Calculated properties

Formula	Symmetry	Theory	Result
monoclinic Na3DyTm2S6	C2/m, no. 12	DFT-r2SCAN	valence-band separation Ev1 − Ev2 0.00 eV
AlPuF6	Fm-3m	r²SCAN+U	average Bader volume per Al atom 3.0 Å³; average Bader volume per Pu atom 19.6 Å³; average Bader volume per F atom 16.5 Å³